Computed values

optB86b-vdW run on Al2CS in R3m finished: unit cell volume (hexagonal axes) = 186.1 Å³, number of atoms in the cell = 12
r2SCAN meta-GGA run on TaMo2 in I4/mmm, tetragonal finished: conventional cell volume = 98.20 Å³, number of atoms in the cell = 6
PET-OMAD-S (machine-learned potential) run on cubic perovskite CaSnO3 in Pm-3m, cubic finished: volume of the unit cell = 64.94 Å³, number of formula units Z = 1, volume per atom = 12.99 Å³
DFT (PBE) run on LaSn2Pb in P4/mmm finished: unit cell volume = 115.9 Å³, number of atoms in the cell = 4, volume per atom = 28.97 Å³
rev-vdW-DF2 run on Sr2V2O7 in C2/m, monoclinic finished: conventional cell volume = 364.1 Å³, number of atoms in the cell = 22
DFT-LDA run on CdIn2Te2Se2 in C2 finished: unit cell volume = 429.8 Å³, number of atoms in the cell = 14
r2SCAN meta-GGA run on V4Ge2N in Pbam, orthorhombic finished: unit cell volume = 177.4 Å³, number of atoms in the cell = 14
DFT (PBE) run on Cs7Tl5In2 in Cm, monoclinic finished: volume of the conventional unit cell = 1595 Å³, number of formula units Z = 2